C6H5Br3Se(010) surface (space group No. 15), half a layer of Br termination above 2 Se; r²SCAN+rVV10; outer atoms move out from slab middle (Br) -0.16 Å
CdMg3Te4(100) surface (space group No. 215), half a layer of Mg termination above 2 Te; r²SCAN+rVV10; outer atoms move out from slab middle (Mg) -2.54 Å
zirconium trisulfide (ZrS3) (space group No. 11), (101) surface, S termination above S and ZrS; r²SCAN+rVV10; outer atoms move out from slab middle (S) 0.04 Å
Ga2MgGeN4(101) surface (space group No. 121), half a layer of Mg termination above N; r²SCAN; outer atoms move out from slab middle (Mg) -0.31 Å
Zr2CuLaN4(100) surface (space group No. 63), Zr2CuLaN4 termination above Zr2CuLaN4; r²SCAN; outer atoms move out from slab middle (La) 0.07 Å; outer atoms move out from slab middle (Cu) 0.47 Å; outer atoms move out from slab middle (Zr) -0.21 Å
Rh4LaBa(100) surface (space group No. 216), half a layer of La termination above 2 Rh; r²SCAN; outer atoms move out from slab middle (La) -0.63 Å
Y2As4O9 (space group P-1), (010) surface, ending in O over Y; r²SCAN; outer atoms move out from slab middle (O) -0.23 Å
luzonite-type Ga3InAs4(100) surface, half a layer of Ga termination above 2 As; r²SCAN+rVV10; outer atoms move out from slab middle (Ga) -1.17 Å
Rh2LaSi2N(101) surface (space group No. 139), half a layer of La termination above Rh; r²SCAN; outer atoms move out from slab middle (La) -0.41 Å
InAs2Se6 (space group C2/c), (001) surface, ending in AsSe over Se; r²SCAN+rVV10; outer atoms move out from slab middle (Se) -0.08 Å; outer atoms move out from slab middle (As) -0.71 Å
1T-vanadium disulfide(10-12) surface (space group No. 164), S termination above V; r²SCAN+rVV10; outer atoms move out from slab middle (S) -0.22 Å
Zn4P6ON12(100) surface (space group No. 217), half a layer of P termination above 2 Zn; r²SCAN; outer atoms move out from slab middle (P) 0.18 Å
Ti6Ba2O13(20-1) surface (space group No. 12), O termination above O and Ba; r²SCAN+U; outer atoms move out from slab middle (O) -0.06 Å
ThP2 (space group Pnma), (101) surface, ending in ThP over P; r²SCAN; outer atoms move out from slab middle (P) -0.02 Å; outer atoms move out from slab middle (Th) -0.25 Å
Ca2BaSe3(10-11) surface (space group No. 164), half a layer of Ba termination above Se; r²SCAN+rVV10; outer atoms move out from slab middle (Ba) 0.28 Å
GaMg2PN4(110) surface (space group No. 31), Ga termination above N; r²SCAN; outer atoms move out from slab middle (Ga) -0.34 Å